r2SCAN+rVV10 gives face-centered cubic Pt(110)/rhombohedral TlBiTe₂(0001) a minimum atom–atom distance between film and substrate of 2.56 Å and an interface dipole barrier of 1.86 eV.